[DFT (PBEsol)] rhombohedral Ti3S (R-3c): cell volume (hexagonal axes) = 397.7 Å³, number of formula units Z = 6
[DFT (PBE)] chalcopyrite LiGaTe2 (I-42d): unit-cell volume (16 atoms) = 491.5 Å³
[DFT (PBEsol)] tetragonal Ba2SrLu2O5Te (I4/mmm): volume of the unit cell (44 atoms) = 850.7 Å³
[optB86b-vdW] rhombohedral K2Y2S3 (R-3m): volume of the conventional unit cell (hexagonal axes, Z = 3) = 593.2 Å³
[r2SCAN+rVV10] tetragonal Sr8Ca (I4/mmm): conventional cell volume = 974.1 Å³, number of atoms in the cell = 18
[r2SCAN meta-GGA] orthorhombic MgPdSn (Pnma): unit-cell volume (Z = 4) = 252.1 Å³
[PBE+D3(BJ)] monoclinic InAgP2O6 (C2): unit cell volume = 262.3 Å³, number of atoms in the cell = 20, volume per atom = 13.11 Å³
[PBE0] matlockite-type SrClF: conventional cell volume = 119.8 Å³, number of formula units Z = 2
[r2SCAN meta-GGA] MgZn5O6 (C2/m): volume of the conventional unit cell = 231.6 Å³, number of atoms in the cell = 24
[r2SCAN+rVV10] monoclinic BiTeS4 (C2/m): cell volume V (24 atoms) = 617.0 Å³, volume per atom = 25.71 Å³
[vdW-DF-C09] zinc-blende CdTe (F-43m): cell volume = 276.3 Å³, number of atoms in the cell = 8
[GFN1-xTB (tight binding)] WS2 (P63/mmc): unit-cell volume (6 atoms) = 102.5 Å³
[r2SCAN+rVV10] TiAs (Fm-3m): volume of the conventional unit cell (Z = 4) = 137.7 Å³, volume per atom = 17.21 Å³
[optB88-vdW] GePb6C7 (R3m): cell volume (hexagonal axes, Z = 3) = 790.5 Å³, volume per atom = 18.82 Å³
[PET-OMat-S (machine-learned potential)] tetragonal LaCoIn5 (P4/mmm): volume of the conventional unit cell = 168.0 Å³, number of formula units Z = 1, volume per atom = 24.00 Å³
[r2SCAN meta-GGA] orthorhombic Ti3Cu4Al2 (Cmcm): volume of the conventional unit cell (Z = 8) = 1014 Å³
[r2SCAN meta-GGA] triclinic Zr7TiO16 (P1): unit cell volume = 271.0 Å³, number of formula units Z = 1
[rigid-ion Morse (force field)] orthorhombic TiSnGe4Si2O16 (Pmm2): cell volume = 229.8 Å³, number of atoms in the cell = 24
[r2SCAN meta-GGA] tetragonal LaScAl2O6 (I-42m): cell volume = 203.6 Å³, number of atoms in the cell = 20
[DFT (PBE)] monoclinic Al2O3 (C2/c): cell volume V (20 atoms) = 237.6 Å³, volume per atom = 11.88 Å³
[r2SCAN+rVV10] hexagonal LaNiZn (P-62m): unit cell volume = 174.6 Å³, number of atoms in the cell = 9
[DFT (PBE)] cubic Ca2Ge: conventional cell volume (12 atoms) = 375.9 Å³
[r2SCAN meta-GGA] monoclinic wolframite-type CuWO4 (remark: not the ground state): volume of the unit cell (Z = 2) = 130.3 Å³, volume per atom = 10.86 Å³
[r2SCAN meta-GGA] Ti5Sn3C3 (R3m): volume of the unit cell (hexagonal axes) = 496.3 Å³, number of atoms in the cell = 33, volume per atom = 15.04 Å³